Calculated properties

Crystal & Symmetry & Theory & Result \\
\hline
La2SbS & R-3m & r2SCAN+rVV10 & normalized first moment of the occupied Sb 5p projected density of states about EF -2.26 eV; sulfur 3p occupation number per atom 4.6; normalized first moment of the occupied S 3p projected density of states about EF -4.46 eV \\
Hg2GaCl & P21/m & r2SCAN+rVV10 & normalized first moment of the occupied Cl 3p projected density of states about EF -4.54 eV \\